DFT results

Q: What does r²SCAN+U give for CrCmO₄ (I4₁22)?
A: The electron effective mass m* is 3.00 m_e.

Task: estimate the DFT-r2SCAN result for Mg₃NiIn₃Ge₂ (P6̄2m).
Answer: C_abs/V of a small sphere in water (400–700 nm) 10 μm²/μm³ and C_abs/V of a small sphere in water (700–1350 nm) 2.6 μm²/μm³

Q: What does DFT-r2SCAN give for Co₃Sn₄ (C2/m)?
A: The avg. Bader vol. (Co) is 13.7 Å³ and the avg. Bader vol. (Sn) is 21.1 Å³.

Task: estimate the r²SCAN+rVV10 result for a (010)-oriented surface of Ag₂GeSeS₂ (Cmc2₁).
Answer: surface energy σ 0.36 J m⁻²

Task: estimate the DFT-r2SCAN result for Ti₄AuSi₄ (C2/m).
Answer: density of states at the Fermi level 0.47 per eV per atom

Task: estimate the DFT-r2SCAN result for amorphous Fe44B32Co24 (remark: a learned potential made the glass).
Answer: density ρ 7.427 g cm⁻³, ⟨CN⟩ 12.013, average bond length d_avg 2.389 angstrom and energy of formation -0.038 eV/atom

Task: estimate the r²SCAN+rVV10 result for Zn₂AuAlTe₄ (I4̄2m).
Answer: density ρ 6.23 g cm⁻³, ΔE vs. competing phases 31 meV per atom and cohesive energy (E_coh) 3.01 eV/atom

Task: estimate the DFT-r2SCAN result for CuIrF₆ (P1̄).
Answer: magnetisation μ0M 0.24 T

Task: estimate the HSE06 fit to orders result for inverse spinel NiFe₂O₄ (Imma) (transition: Curie).
Answer: Curie temperature TC in the mean-field approximation (energy-mapping method, HSE06) 882 K, HSE06 Weiss constant from a fit to ordered spin states -859 K, magnon bandwidth W from a fit to HSE06 energies of magnetic configurations 118 meV and spin-wave stiffness constant from a fit to HSE06 energies of magnetic configurations 1204 meV Å²

Task: estimate the DFT-r2SCAN result for CsAcTeSe (R3m) (+1% uniaxial strain along [11-20], other dimensions held).
Answer: strain energy per atom 0.638 meV per atom and uniaxial stress (tension positive) 0.475 GPa

Task: estimate the r²SCAN shifted to the HSE06 gap + spin-orbit coupling result for YBi₇Ti₆O₂₄ (P1).
Answer: direct optical absorption onset E_onset at 1 μm⁻¹ 4.07 eV, theoretical absorption onset energy minus bandgap 0.52 eV, direct optical absorption onset E_onset at 10 μm⁻¹ 4.37 eV, optical absorption coefficient for vertical transitions at a wavelength of 589 nm 0.00 per μm and ideal solar cell efficiency for a 0.5 μm thick absorber with direct absorption only 0.0 %

Task: estimate the r²SCAN+rVV10 shifted to the HSE06 gap result for Rb₂CoTiS₄ (Fddd).
Answer: n(0) 2.07, high-frequency dielectric constant 4.29, n at 589 nm 2.18, long-wavelength Δn 0.307, birefringence value (Δn) at λ = 589 nm 0.420 and constringence 10

Task: estimate the r²SCAN+rVV10 result for the Mo₂N(101)/GaTe(201̄) interface (remark: this method failed a lab check: work of separation).
Answer: work of separation 1.94 J m⁻²

Task: estimate the r²SCAN+rVV10 result for In₄Sb₃Te (P3m1).
Answer: net magnetic moment μ 0.00 Bohr magnetons per atom

Q: What does DFT-r2SCAN give for YSc3Rh2 (Pmc21)?
A: The bulk modulus K is 85 GPa.

Q: What does PBEsol+DMFT give for Ti₂Cr₂AlC₃ (P6₃/mmc)?
A: The largest screened d-shell local moment in the paramagnetic phase is 0.625 Bohr magnetons and the largest instantaneous d-shell magnetic moment is 2.003 Bohr magnetons.

Q: What does SevenNet-l3i5 (machine-learned potential) give for Cd₄GeTe₅ (R3̄m)?
A: The ΔHf is -0.24 eV/atom.

Task: estimate the DFT-r2SCAN result for Cu₄TiTe₄ (I4̄2m).
Answer: high-frequency dielectric constant 11.9, ε0 − ε∞ 0.81, index of refraction (n) 3.44, n_max − n_min 0.055, below-bandgap Fresnel reflectance 0.302 and αe 40.0 Å³ per formula unit

Q: What does DFT-r2SCAN give for Sc₃Zn₈ (Immm)?
A: The avg. Bader vol. (Sc) is 11.9 Å³ and the avg. Bader vol. (Zn) is 18.3 Å³.

Q: What does r²SCAN+rVV10 give for the Cd_In defect in beta-InSe (1-in-16 replacement) (remark: doubtful)?
A: The substitutional energy is 0.88 eV.

Task: estimate the DFT-r2SCAN result for La₄CoNi (P2₁/m).
Answer: C44 3.7 GPa, C55 16.8 GPa, C66 16.6 GPa, C15 -2.4 GPa, C25 1.9 GPa and C35 -3.5 GPa

Q: What does DFT-r2SCAN give for WPt (Amm2)?
A: The density of states at the Fermi level is 0.58 per eV per atom.

Task: estimate the r²SCAN+rVV10 result for Hf₂MoS₆ (R3̄) (P = 2 GPa).
Answer: net magnetic moment μ 0.22 Bohr magnetons per atom

Q: What does r²SCAN + spin-orbit coupling give for Ca3C3Se (P-6m2)?
A: The ni at 900 K is 4.3e+16 cm^-3.